First-principles data

Q: What does PBEsol+DMFT give for ReTiMoS<sub>6</sub> (P3m1, No. 156)?
A: The γ is 12.627 mJ/(mol K²).

Task: estimate the PBEsol+DMFT result for tetragonal PdO (P42/mmc).
Answer: γ 1.052 mJ/(mol K²)

Task: estimate the PBEsol+DMFT result for Sr<sub>6</sub>FeCoC<sub>8</sub> (P-1, No. 2).
Answer: γ 45.50 mJ/(mol K²)

Task: estimate the PBEsol+DMFT result for LaCoAl<sub>5</sub> (P4/mmm, No. 123) (at 6 GPa).
Answer: γ 4.571 mJ/(mol K²)

Q: What does PBEsol+DMFT give for Ni<sub>4</sub>TeS<sub>3</sub> (Pm, No. 6)?
A: The γ is 17.776 mJ/(mol K²).

Task: estimate the PBEsol+DMFT result for TiNbCo<sub>4</sub> (Pmma, No. 51) (2/2 superlattice).
Answer: γ 37.410 mJ/(mol K²)

Task: estimate the PBEsol+DMFT result for Sc<sub>4</sub>RhCu<sub>2</sub>Al (R-3m, No. 166).
Answer: γ 10.472 mJ/(mol K²)

Task: estimate the PBEsol+DMFT result for Ti<sub>2</sub>CSb (P6<sub>3</sub>/mmc, No. 194).
Answer: γ 6.856 mJ/(mol K²)

Task: estimate the PBEsol+DMFT result for Ni<sub>3</sub>Sb (Pm-3m, No. 221).
Answer: γ 15.964 mJ/(mol K²)

Q: What does PBEsol+DMFT give for the (110) facet of Ti<sub>3</sub>VFe<sub>4</sub> (P4/mmm, No. 123) (4.1 Å slab) (remark: doubtful: the k-mesh, or the interpolation on it, may be too coarse)?
A: The γ is 21.936 mJ/(mol K²).

Q: What does PBEsol+DMFT give for the (110) facet of RuSn (Pm-3m, No. 221) (4.5 Å slab)?
A: The γ is 8.994 mJ/(mol K²).

Q: What does PBEsol+DMFT give for Y<sub>2</sub>NiIn (P4/mmm, No. 123)?
A: The γ is 5.924 mJ/(mol K²).

Q: What does PBEsol+DMFT give for CdRhTe (F-43m, No. 216)?
A: The γ is 4.206 mJ/(mol K²).

Task: estimate the PBEsol+DMFT result for TaNb<sub>6</sub>Zn (Pm-3, No. 200).
Answer: γ 24.696 mJ/(mol K²)

Task: estimate the PBEsol+DMFT result for D019 Ti3Sn (P63/mmc) (+0.75% uniaxial strain along [0001]).
Answer: γ 14.764 mJ/(mol K²)

Task: estimate the PBEsol+DMFT result for TaRu (P4/mmm) (-1.5% uniaxial strain along [001]).
Answer: γ 5.060 mJ/(mol K²)